Calculated properties

r²SCAN run on L12 NbRu3, T = 600 K (remark: metallic, and in good metals electrons carry most of the heat; by r2SCAN, their part is 56 W/(m K) at 300 K; the lattice part leaves out scattering by electrons, so may be too high) finished: lattice thermal conductivity = 9.5 W/(m K), isotopically pure lattice thermal conductivity = 10 W/(m K), lattice thermal conductivity in 100 nm grains = 7.6 W/(m K), lattice thermal diffusivity = 3.4 mm²/s, isochoric heat capacity = 2.82 MJ/(m³ K), heat capacity weighted anharmonic linewidth percent of frequency = 1.4